Computed values

r2SCAN predicts that Ga4N3As (P3m1) has a cell volume V of 110.2 Å³, a number of atoms in the cell of 8 and a volume per atom of 13.78 Å³.

Stillinger-Weber (force field) gives Hg2CdSeTe2 (Cmc2_1) a unit cell volume of 760.7 Å³ and a number of atoms in the cell of 24.

HSEsol predicts that RbInSe2 (C2/c) has a unit cell volume of 2104 Å³ and a number of atoms in the cell of 64.

PBEsol predicts that Ga2AlInAs4 (Amm2) has a cell volume V of 384.4 Å³ and a number of formula units Z of 2.

HSE06 predicts that TiZr2C (P-6m2) has a unit cell volume of 136.5 Å³, a number of atoms in the cell of 8 and a volume per atom of 17.06 Å³.

r2SCAN gives La2O2BrCl (P4mm) a volume of the conventional unit cell of 124.4 Å³ and a number of formula units Z of 1.

PBEsol+D3(BJ) gives K3SF (Pm-3m) a unit-cell volume (5 atoms) of 117.4 Å³.

r2SCAN predicts that GaScN2 (P2/m) has a unit-cell volume of 93.28 Å³ and a number of formula units Z of 2.